Simulation summary

Q: What does SevenNet-0 (machine-learned potential) give for Ruddlesden–Popper Nb2SrLi2O7 [#139]?
A: The volume of the unit cell (Z = 2) is 297.3 Å³.

Q: What does r2SCAN meta-GGA give for GaZn3N3 [#62]?
A: The volume of the unit cell (28 atoms) is 322.8 Å³ and the volume per atom is 11.53 Å³.

Task: estimate the SevenNet-0+D3(BJ) (machine-learned potential) result for gittinsite (ZrCaSi2O7).
Answer: volume of the unit cell (22 atoms) 277.4 Å³

Task: estimate the r2SCAN meta-GGA result for CrGe2O6 [Fdd2].
Answer: volume of the unit cell 1346 Å³ and number of formula units Z 16

Q: What does r2SCAN+SOC give for CdMgSTe [#156]?
A: The volume of the unit cell is 116.4 Å³ and the number of formula units Z is 1.

Q: What does DFT (PBEsol) give for In3PAsSb [#8]?
A: The volume of the unit cell (Z = 2) is 350.6 Å³.

Task: estimate the DFT-LDA result for Sr3BaSb2O [#107].
Answer: volume of the unit cell (14 atoms) 417.8 Å³ and volume per atom 29.85 Å³

Q: What does DFT (PBE) give for Cd4Se3Te [#8]?
A: The volume of the unit cell (16 atoms) is 502.0 Å³.

Task: estimate the PBEsol+SOC result for Au3Bi [Fm-3m].
Answer: volume of the unit cell 318.5 Å³ and number of formula units Z 4

Task: estimate the r2SCAN meta-GGA result for CdCsP3O6 [#146].
Answer: volume of the unit cell (hexagonal axes, Z = 3) 576.4 Å³

Q: What does r2SCAN meta-GGA give for Ni5LaH4 [#156]?
A: The volume of the unit cell is 96.00 Å³ and the number of atoms in the cell is 10.

Q: What does r2SCAN meta-GGA give for IrTi2Si2 [#127]?
A: The volume of the unit cell (Z = 2) is 145.7 Å³.

Q: What does HSE06 hybrid DFT give for PtAgCu2 [Cmmm]?
A: The volume of the unit cell is 112.5 Å³, the number of formula units Z is 2 and the volume per atom is 14.06 Å³.

Q: What does PET-OMat-S (machine-learned potential) give for HfAg2LiNaS4 [#111]?
A: The volume of the unit cell (9 atoms) is 226.8 Å³.

Q: What does r2SCAN+SOC give for Ru3W [#221]?
A: The volume of the unit cell is 56.33 Å³ and the number of atoms in the cell is 4.

Q: What does r2SCAN meta-GGA give for CaHf4Ir5 [P4/mmm]?
A: The volume of the unit cell (10 atoms) is 181.5 Å³.

Task: estimate the vdW-DF-cx result for zinc silicon nitride [#187].
Answer: volume of the unit cell 46.21 Å³ and number of formula units Z 1

Q: What does DFT (PBE) give for Ir2Pd2GeSi [#187]?
A: The volume of the unit cell is 86.70 Å³, the number of formula units Z is 1 and the volume per atom is 14.45 Å³.

Q: What does PET-MAD-S 1.6 (machine-learned potential) give for SeMoO6 [#65]?
A: The volume of the unit cell is 631.3 Å³ and the number of formula units Z is 6.

Task: estimate the HSE06 hybrid DFT result for Pt2TiZrSi2 [#160].
Answer: volume of the unit cell (hexagonal axes) 319.0 Å³, number of formula units Z 3 and volume per atom 17.72 Å³

Q: What does r2SCAN meta-GGA give for AlFe3Si2 [#191]?
A: The volume of the unit cell (Z = 1) is 80.04 Å³ and the volume per atom is 13.34 Å³.

Q: What does DFT (PBEsol) give for Zn6Ag2Mg [#12]?
A: The volume of the unit cell (Z = 2) is 275.4 Å³.

Task: estimate the r2SCAN+rVV10 result for Pu2MnCs2Se6 [#12].
Answer: volume of the unit cell (22 atoms) 728.4 Å³ and volume per atom 33.11 Å³

Q: What does PET-OMat-S (machine-learned potential) give for Nb2VScO8 [#21]?
A: The volume of the unit cell is 318.5 Å³ and the number of formula units Z is 2.

Task: estimate the PET-OMat-S (machine-learned potential) result for Al7Te10 [#155].
Answer: volume of the unit cell (hexagonal axes) 3483 Å³ and number of atoms in the cell 102

Q: What does r2SCAN meta-GGA give for lithium oxide [#224]?
A: The volume of the unit cell is 70.82 Å³ and the number of formula units Z is 2.

Task: estimate the r2SCAN meta-GGA result for Re12CsSi10Sb2 [#123].
Answer: volume of the unit cell (Z = 1) 409.0 Å³ and volume per atom 16.36 Å³

Q: What does BEEF-vdW give for RhScBaO6 [#149]?
A: The volume of the unit cell is 145.1 Å³ and the number of formula units Z is 1.

Q: What does DFT (PBEsol) give for SnCu2Ag [#216]?
A: The volume of the unit cell is 248.7 Å³ and the number of formula units Z is 4.

Q: What does r2SCAN meta-GGA give for HgCdZn3SeTe4 [#6]?
A: The volume of the unit cell (20 atoms) is 599.5 Å³ and the volume per atom is 29.98 Å³.

Q: What does HSE06 hybrid DFT give for Ba4P2O [#64]?
A: The volume of the unit cell is 887.4 Å³ and the number of formula units Z is 4.

Task: estimate the DFT (PBE) result for PdNaF4 [#14].
Answer: volume of the unit cell (Z = 2) 172.8 Å³